Simulation summary

compound & space group & functional & remark & result \\
\hline
tetragonal Ga5N4As & I-4m2 & PET-MAD-S 1.6 (machine-learned potential) & - & cell volume (20 atoms) 263.7 Å³; volume per atom 13.18 Å³ \\
orthorhombic BiFeO3 & - & PET-OMat-S (machine-learned potential) & not the ground state & volume of the unit cell (20 atoms) 248.0 Å³ \\
orthorhombic TlCaBr3 (thallium calcium bromide) & Cmcm & r2SCAN+rVV10 & - & unit cell volume (Z = 4) 634.6 Å³; volume per atom 31.73 Å³ \\
monoclinic Cu2PdCl4 (copper palladium chloride) & C2/m & HSEsol & - & unit cell volume (14 atoms) 289.2 Å³ \\
MnFeNi2B3 & Pnma & DFT (r2SCAN) & - & unit cell volume (Z = 4) 240.5 Å³; volume per atom 8.590 Å³ \\
monoclinic Y3Sc3C2 (yttrium scandium carbide) & C2 & DFT (PBEsol) & doubtful: it relaxed to a cell whose proportions differ from the given one's by over 8% & volume of the unit cell (16 atoms) 346.0 Å³ \\
HfTi5N4 & C2/m & DFT (r2SCAN) & - & volume of the conventional unit cell 235.8 Å³; number of formula units Z 2; volume per atom 11.79 Å³ \\
NaVN2 & Fd-3m & PET-OMat-S+D3(BJ) (machine-learned potential) & - & unit-cell volume (32 atoms) 553.8 Å³; volume per atom 17.30 Å³ \\
tetragonal MgPbMo2O8 (magnesium lead molybdenum oxide) & I-4 & DFT (r2SCAN) & - & cell volume V (24 atoms) 311.2 Å³ \\
Ca4YSe5 & I4/mmm & PET-MAD-S 1.6 (machine-learned potential) & - & conventional cell volume 514.8 Å³; number of atoms in the cell 20 \\
tetragonal MgBeGe2As4 & I-4 & r2SCAN+rVV10 & - & cell volume V 351.5 Å³; number of atoms in the cell 16 \\
orthorhombic Mg4W3Mo2N10H2 & Cmcm & r2SCAN+rVV10 & - & cell volume 770.3 Å³; number of formula units Z 4 \\